compound	symmetry	method	ε′(633 nm)	ε″(633 nm)
LaNiGaN	P4/nmm	r2SCAN	5.3	7.8
Zr6RuIn	#148	r2SCAN	-0.96	25
zirconium diarsenide	#129	r2SCAN	6.8	27
EuYRh2B2N2	#99	r2SCAN	4.5	11
NbNi15Ge4	#123	r2SCAN	-12	28
BaAuGa2Sn	#44	r2SCAN	-1.4	17
SrMg8Rh4	#139	r2SCAN	-5.1	13
Rh3Te2	#11	r2SCAN	-1.5	26
Y4SnBiSe2	#10	r2SCAN+rVV10	7.0	9.5
SrMg5Si2	#71	r2SCAN	10	24
Y2ZrNbN4	P2/m	r2SCAN	-7.2	5.4
PtAu2Zn8	#12	r2SCAN	-17	14